Simulation summary

1. indium aluminum arsenide (InAl2As3) (No. 21): DFT-PBEsol unit-cell volume (24 atoms) 587.9 Å³, volume per atom 24.50 Å³
2. intermetallic ZrTi2Co4Sn (No. 139): DFT-r2SCAN unit-cell volume (Z = 2) 231.0 Å³
3. K6AlSb3 (P21/m): r²SCAN+rVV10 unit-cell volume (Z = 2) 720.4 Å³
4. C8H12P4 (No. 2): PET-MAD-S 1.6+D3(BJ) (machine-learned potential) unit-cell volume (Z = 1) 289.8 Å³
5. barium magnesium arsenide (BaMg2As2) (No. 139): PET-OMat-S (machine-learned potential) unit-cell volume (Z = 2) 263.6 Å³
6. Al2CrTeO8 (Cmmm): DFT-r2SCAN unit-cell volume (Z = 2) 230.7 Å³
7. Hf1 La1 O5 Sb1 (No. 12): r²SCAN+rVV10 unit-cell volume (Z = 4) 457.9 Å³
8. vanadium(V) oxide (V2O5) (No. 12): r²SCAN+U unit-cell volume (Z = 2) 178.9 Å³
9. GaBSb2 (P3m1): DFT-PBEsol unit-cell volume (4 atoms) 91.48 Å³
10. Pd3Si2 (P-6m2): PET-OMat-S (machine-learned potential) unit-cell volume (5 atoms) 79.05 Å³
11. intermetallic Ta7Mo5Os4 (No. 215): DFT-r2SCAN unit-cell volume 257.6 Å³, number of formula units Z 1
12. Li2VSiO5 (P4/nmm): DFT-PBEsol unit-cell volume (Z = 2) 178.6 Å³, volume per atom 9.920 Å³
13. LaPd2Ga2 (I4/mmm): DFT-r2SCAN unit-cell volume (10 atoms) 197.1 Å³
14. intermetallic Pt2CuAl (No. 139): DFT-r2SCAN unit-cell volume (8 atoms) 110.1 Å³
15. intermetallic RuIr (No. 166): CHGNet 0.3.0 (machine-learned potential) unit-cell volume (hexagonal axes, 6 atoms) 85.43 Å³, volume per atom 14.24 Å³
16. intermetallic Mn5Pd (No. 189): DFT-r2SCAN unit-cell volume 66.72 Å³, number of atoms in the cell 6, volume per atom 11.12 Å³
17. Cd6 S1 Se4 Te1 (No. 156): r²SCAN+rVV10 unit-cell volume 345.5 Å³, number of atoms in the cell 12, volume per atom 28.80 Å³
18. cubic copper(II) ferrite (No. 227): DFT-r2SCAN unit-cell volume (56 atoms) 586.9 Å³
19. LiAgAl2Te4 (I-4): DFT (LDA) unit-cell volume (Z = 2) 457.1 Å³
20. scandium indium gallium nitride (Sc4InGaN2) (No. 187): BEEF-vdW unit-cell volume (8 atoms) 134.1 Å³
21. nickel (Ni): DFT-PBEsol unit-cell volume 41.51 Å³, number of atoms in the cell 4
22. intermetallic Sc3RhNi2Sn3 (No. 189): DFT-r2SCAN unit-cell volume 162.5 Å³, number of formula units Z 1
23. zinc zirconium nitride (ZnZrN2) (No. 122): PET-OMat-S (machine-learned potential) unit-cell volume 223.5 Å³, number of atoms in the cell 16
24. discandium carbide (Sc2C) (No. 166): DFT-PBEsol unit-cell volume (hexagonal axes) 155.3 Å³, number of atoms in the cell 9, volume per atom 17.26 Å³
25. anti-bixbyite magnesium nitride: r²SCAN+rVV10 unit-cell volume (80 atoms) 975.2 Å³
26. Cd1 Pb4 S1 Te4 (No. 166): DFT-r2SCAN unit-cell volume (hexagonal axes, Z = 3) 950.5 Å³, volume per atom 31.68 Å³
27. intermetallic Rh10SnPb (No. 12): r²SCAN+SOC unit-cell volume (24 atoms) 356.8 Å³, volume per atom 14.87 Å³
28. Br3 Mg2 P1 Sn1 (No. 123): SevenNet-l3i5 (machine-learned potential) unit-cell volume 179.6 Å³, number of formula units Z 1
29. CuCoSnS4 (Imma): DFT-r2SCAN unit-cell volume (Z = 4) 499.0 Å³
30. NaFe6Ge6 (P6/mmm): DFT-r2SCAN unit-cell volume (13 atoms) 181.6 Å³
31. intermetallic Ni3AgIn5 (No. 119): PET-OMat-S (machine-learned potential) unit-cell volume 355.5 Å³, number of atoms in the cell 18
32. PtNiSi (F-43m): DFT-PBE unit-cell volume (Z = 4) 171.2 Å³